Crystal & Space group & Case & Method & Result & measured \\
\hline
TiSe & P-6m2 & on the lattice of TiS & PBEsol+DMFT & electronic heat capacity coefficient γ 0.864 mJ/(mol K²) & - \\
Pb$_{3}$(PO$_{4}$)$_{2}$ & C2/c & - & r²SCAN & isochoric heat capacity (50 K) 82 J/(mol K); isochoric heat capacity (100 K) 136 J/(mol K); isochoric heat capacity (200 K) 196 J/(mol K); isochoric heat capacity (298 K) 234 J/(mol K); isochoric heat capacity (600 K) 290 J/(mol K); isochoric heat capacity (1000 K) 311 J/(mol K) & heat capacity 256 J/(mol K) (298.15 K) \\
Pd$_{6}$Ag$_{3}$Te & P2$_{1}$/m & - & r2SCAN, harmonic & ratio of the lowest phonon gap's upper edge to its lower (1 if there is no gap) by r2SCAN 1; zero-point energy by r2SCAN 22.7 meV per atom; vibrational entropy at 298 K by r2SCAN 403 J/(mol K) & - \\
Zr2Pd3Cu4 & C2/m & - & r²SCAN & energy above hull 102 meV/atom; cohesive energy 4.75 eV/atom; states at Fermi level 0.38 per eV per atom; unenhanced Sommerfeld coefficient 8.10 mJ/(mol K²); density 9.39 g/cm³ & - \\
double perovskite Ba$_{2}$MgTeO$_{6}$ & - & - & PBEsol & lowest optical phonon at the zone centre (negative if imaginary) 122.7 cm⁻¹; mean electronic relative permittivity 4.097; mean linear thermal expansion coefficient at 300 K 11.56 10⁻⁶/K; mean Grüneisen parameter at 300 K 1.737; heat capacity at constant pressure at 300 K 204.1 J/(mol K); entropy at 298.15 K 217.3 J/(mol K) & - \\
YSi5 & P2/m & - & PET-MAD, harmonic, at constant volume, on a structure that the potential relaxed and DFT didn't & harmonic heat capacity at 298 K by a learned potential 126.0 J/(mol K) & - \\
NiAsTe & Pmn21 & - & r²SCAN & energy above hull 57 meV/atom; cohesive energy 3.46 eV/atom; states at Fermi level 0.56 per eV per atom; unenhanced Sommerfeld coefficient 3.96 mJ/(mol K²); density 7.44 g/cm³; formation energy with spin-orbit coupling -0.191 eV/atom & - \\
Zr$_{5}$Sb$_{3}$As & P6$_{3}$/mcm & - & r2SCAN+rVV10, harmonic, at constant volume & harmonic heat capacity at 298 K by r2SCAN 213.3 J/(mol K) & - \\